Calculated properties

Task: estimate the r2SCAN+rVV10 result for In2S3SeY2 (P3m1, #156).
Answer: electron effective mass in the ab plane 0.45 m_0 and m_e* along c 0.63 m_0

Task: estimate the r2SCAN with HSE06 band edges result for La(Ba) in Ba2LiN4Re (P21/m, #11) (2e (0.76, 0.25, 0.95), under optimal growth conditions for forming this defect) (remark: further charges may be stable).
Answer: defect formation energy ΔH_D,q (q = +1, E_F = E_V) -2.41 eV

Task: estimate the DFT-r2SCAN result for N2TiZr (R-3m, #166).
Answer: root mean square atomic displacement (Zr, ∥ c, 298 K) 0.056 Å, rms thermal displacement of Zr atoms normal to the c axis at 298 K 0.052 Å, root mean square atomic displacement (Ti, ∥ c, 298 K) 0.060 Å, rms thermal displacement of Ti atoms normal to the c axis at 298 K 0.065 Å, root mean square atomic displacement (N, ∥ c, 298 K) 0.060 Å and rms thermal displacement of N atoms normal to the c axis at 298 K 0.061 Å

Q: What does r2SCAN + spin-orbit coupling give for conduction electrons in AsBeGeP (Cc, #9) (remark: The undoped crystal's own electrons and holes change the coefficient by 10 μV/K or more up to 10¹⁸ per cm³ at 900 K, and the second set's often at heavier doping and lower temperature too. Those values hang on the gap, and on giving electrons and holes the same relaxation time. r2SCAN usually makes a gap too narrow. HSE06 gives these bands a gap of 1.33 eV)?
A: The thermoelectric power at 600 K and a carrier density of 1e+18 cm⁻³ is -530 uV/K, the thermoelectric power at 600 K and a carrier density of 1e+19 cm⁻³ is -335 uV/K, the thermoelectric power at 600 K and a carrier density of 1e+20 cm⁻³ is -163 uV/K and the thermoelectric power at 600 K and a carrier density of 1e+21 cm⁻³ is -71 uV/K.

Task: estimate the DFT-r2SCAN result for Pd2Sb2Sr (P21/m, #11).
Answer: ħω_p 3.85 eV, root mean square (RMS) electron velocity on the Fermi surface 5.57 ×10⁵ m/s, ρλ 20.1 ×10⁻¹⁶ Ω m², min. plasma freq. 2.39 eV, ω_p,max 4.41 eV and product of bulk resistivity and mean free path (ρ_0λ) along the optimal axis 15.7 ×10⁻¹⁶ Ω m²

Task: estimate the DFT-r2SCAN result for Al3Ti2 (Fdd2, #43).
Answer: single-crystal elastic constant C11 262 GPa, single-crystal elastic constant C12 35.8 GPa, single-crystal elastic constant C13 61.1 GPa, single-crystal elastic constant C22 249 GPa, single-crystal elastic constant C23 67.1 GPa and single-crystal elastic constant C33 221 GPa

Task: estimate the DFT-r2SCAN result for C5Ca2Ni3Sr2 (C2/m, #12).
Answer: single-crystal elastic constant C46 0.2 GPa

Task: estimate the r2SCAN with HSE06 band edges result for Eu on In's site in In3GaP4 (P-43m).
Answer: zero-phonon transition energy for hole capture by the q = -1 defect 0.86 eV, relaxation energy E_rel (hole capture, initial charge -1) 0.25 eV, average phonon energy ⟨ħω⟩ for hole trapping at a defect of charge -1 14 meV, S (Huang–Rhys, lower bound) for h⁺ capture at q = -1 17.9, classical barrier height E_b for nonradiative h⁺ capture at q = -1 0.37 eV and luminescence peak if a centre of charge -1 captures a hole radiatively 0.61 eV